With r²SCAN+rVV10, we obtain for MnSiTe3 (No. 148) a site moments (Mn) of 4.16 μB and a site moments (Te) of -0.06 μB.
Calculations on W3MnB4 (No. 25) with r²SCAN yield a site moments (Mn) of 2.52 μB.
Calculations on SrLaMn2O6 (No. 44) with r²SCAN+U yield a site moments (Mn) of 3.11 μB.
With r²SCAN, we obtain for Ba8Sr6Pt (No. 148) a site moments (Sr) of 0.04 μB.
With r²SCAN, we obtain for Sc6RhTe2 (P-62m) a site moments (Rh) of 0.06 μB.
With r²SCAN+rVV10, we obtain for AgNp2I8 (C2/m) a site moments (Ag) of -0.15 μB and a site moments (Np) of 3.80 μB.
Calculations on PbInMoF6 (P-31c) with r²SCAN+U yield a site moments (Mo) of 1.76 μB.
With r²SCAN, we obtain for Rb3Li2AgF9 (No. 164) a site moments (Ag) of 0.46 μB.
With r²SCAN+rVV10, we obtain for Cs2TcP2 (No. 72) a site moments (Tc) of 0.11 μB.
With r²SCAN+U, we obtain for KNpO3 (Pnma) a site moments (Np) of 1.75 μB.
With r²SCAN, we obtain for TiTa2Fe3 (No. 123) a site moments (Ti) of -0.67 μB and a site moments (Ta) of -0.34 μB.
Calculations on Sr2Cr(CO3)F5 (No. 14) with r²SCAN+U yield a site moments (Cr) of 2.39 μB.